Task: estimate the LDA result for CdHg3Te4 (I-42m).
Answer: unit cell volume (16 atoms) 528.8 Å³ and volume per atom 33.05 Å³